AgVGe (P4/nmm, No. 129) | r²SCAN | ρ × λ parallel to the c axis 22.79 10⁻¹⁶ Ω m²
AgBi (P2_1/m, No. 11) | r2SCAN+rVV10 | shear modulus μ 17.3 GPa | Young's modulus 48.1 GPa | Poisson's coefficient ν 0.39 | ρ 11 g/cm³ | modulus of hydrostatic compression 74.0 GPa | universal anisotropy index A^U 1.1
Sr2PdPt3Al4 (P-4m2) | PBEsol with spin–orbit coupling | EPC constant λ 0.42 | proportion of the total e-ph coupling strength λ carried by the three lowest-lying branches 38 % | superconducting Tc 0.22 K | anisotropic superconducting transition temperature 0.24 K | McMillan Tc 0.28 K | Allen–Dynes Tc 0.29 K
Ag6TaNbTe8 (P-4m2, No. 115) | r2SCAN+rVV10 | ΔEf -0.23 eV/atom
V5Mn4P4 (I4/m, No. 87) | r²SCAN | ρλ figure of merit along the worst transport axis 28.2 ×10⁻¹⁶ Ω m²
molybdomenite (lead(II) selenite), hole carriers | r2SCAN with spin–orbit coupling | Seebeck coefficient (1e+18 cm⁻³ doping, 300 K) 607 μV/K | Seebeck coefficient (1e+19 cm⁻³ doping, 300 K) 409 μV/K | Seebeck coefficient (1e+20 cm⁻³ doping, 300 K) 215 μV/K | Seebeck coefficient (1e+21 cm⁻³ doping, 300 K) 62 μV/K
ScF3(110) covered by In(101) | r2SCAN+rVV10 (remark: this method failed a lab check: work of separation) | work of separation W_sep 0.155 J m⁻²
TiW5 (Cmmm, No. 65) | r²SCAN | energy width ΔE of the hyperbolic window 0.00 eV | average interband ε₂ between 800 and 2500 nm 39
RaPbF6 (R-3) | r²SCAN | CBM effective mass 0.78 m0
Ir3Al2C(110) surface (P4_132, No. 213) | r²SCAN | electron work function 4.47 eV
RuAsSe (P2_1/c, No. 14) | revTPSS (remark: doubtful: it includes the strain energy of another functional's geometry) | ΔEf -0.40 eV/atom
ZrFe2Al5 (Cmme) | r²SCAN | nearest-neighbour Fe–Al distance 2.48 Å | nearest-neighbour Zr–Al distance 2.79 Å